Simulation summary

Calculations on Zr2HfTiO8 (P1) with LDA yield a conventional cell volume of 130.0 Å³ and a number of formula units Z of 1.
With MACE-MPA-0 (machine-learned potential), we obtain for Sn$_4$CoPd$_2$ (C2/m) a conventional cell volume of 286.4 Å³ and a number of formula units Z of 2.
Calculations on Cs3K2AgSb2 (R-3m) with r2SCAN+rVV10 yield a conventional cell volume (hexagonal axes) of 970.8 Å³ and a number of formula units Z of 3.
Calculations on TiTaC (P3m1) with PET-OMAD-S (machine-learned potential) yield a conventional cell volume of 39.56 Å³, a number of formula units Z of 1 and a volume per atom of 13.19 Å³.
Calculations on Na2HgPb (F-43m) with LDA yield a conventional cell volume (Z = 4) of 372.5 Å³.
With r²SCAN, we obtain for CoWB (Pnma) a conventional cell volume (Z = 4) of 121.0 Å³.
With PBEsol, we obtain for HfTi5Zr2O2 (I4/mmm) a conventional cell volume of 305.4 Å³ and a number of formula units Z of 2.
Calculations on AlB2-type LuB$_2$ with WC yield a conventional cell volume of 32.71 Å³ and a number of formula units Z of 1.
Calculations on NbTiN2 (P4/mmm) with PBE yield a conventional cell volume (Z = 1) of 41.31 Å³ and a volume per atom of 10.33 Å³.
With r2SCAN+D3(BJ), we obtain for SnGeSeTe3 (Cmc21) a conventional cell volume of 713.2 Å³ and a number of formula units Z of 4.
With r2SCAN+rVV10, we obtain for Bi$_2$Mg$_3$O (Cmcm) a conventional cell volume (Z = 4) of 515.8 Å³.
With HSE06, we obtain for BiNa$_2$SbO$_6$ (R3) a conventional cell volume (hexagonal axes, Z = 3) of 411.3 Å³ and a volume per atom of 13.71 Å³.
Calculations on RhIn3 (P42/mnm) with PET-OMat-S (machine-learned potential) yield a conventional cell volume (16 atoms) of 367.7 Å³ and a volume per atom of 22.98 Å³.
With GFN1-xTB (tight binding), we obtain for MoNbS$_2$Se$_2$ (P3m1) a conventional cell volume (6 atoms) of 105.8 Å³.
With r2SCAN+rVV10, we obtain for Hg(C5H3N6)2·2H2O (P21/c) a conventional cell volume (70 atoms) of 716.8 Å³.
With r2SCAN+rVV10, we obtain for AlLu$_3$O (Pm-3m) a conventional cell volume of 94.71 Å³ and a number of atoms in the cell of 5.
Calculations on LuLaSi$_2$O$_7$ (C2) with PBEsol yield a conventional cell volume of 294.4 Å³ and a number of atoms in the cell of 22.
Calculations on CoIrNb$_2$ (P4/mmm) with PBE yield a conventional cell volume of 60.34 Å³ and a number of atoms in the cell of 4.
Calculations on Ni$_2$Sc$_2$N$_3$Cl$_3$ (P-6m2) with PBE yield a conventional cell volume of 152.5 Å³ and a number of atoms in the cell of 10.
With PBE, we obtain for cubic perovskite SnBaO$_3$ a conventional cell volume (Z = 1) of 72.74 Å³.
Calculations on MnCo7 (P4/mmm) with MEAM (force field) yield a conventional cell volume of 88.92 Å³, a number of atoms in the cell of 8 and a volume per atom of 11.11 Å³.
Calculations on rock-salt LaSb (Fm-3m) with PBEsol yield a conventional cell volume of 268.6 Å³ and a number of formula units Z of 4.
Calculations on C$_{12}$H$_{16}$N$_6$Zn (Fddd) with r2SCAN+rVV10 yield a conventional cell volume (280 atoms) of 2551 Å³.
With rigid-ion Morse (force field), we obtain for MgZnSi2O6 (Cm) a conventional cell volume of 200.8 Å³ and a number of formula units Z of 2.